Simulation summary

r2SCAN+rVV10 gives melt-quenched amorphous La0.41Al0.35Hf0.24O1.62 (remark: a learned potential made the glass) a density (d) of 6.127 g/cm^3, a Young's modulus of elasticity of 108 GPa, an average number of nearest neighbors per cation of 5.92, an average bond distance of 2.217 Å and a ΔE_f of -3.59 eV per atom.
r²SCAN predicts that Hf3Ba3RbO8ClF2 (P4/nmm, no. 129) has a theoretical density of 7.10 g/cm^3, a decomposition energy ΔE_d (compound minus competing phases) of 66 meV per atom and a cohesive energy (E_coh) of 6.43 eV per atom.
r2SCAN+rVV10 gives indium phosphide (P42/mnm, no. 136) a theoretical density of 4.51 g/cm^3. When InP (F-43m) is measured, the density is 4.787 g/cm³ (300 K).
r²SCAN predicts that NiYH6 (R-3m, no. 166) has a theoretical density of 4.10 g/cm^3, a cohesive energy (E_coh) of 3.13 eV per atom and a total density of states (TDOS) at E_F of 0.173 per eV per atom.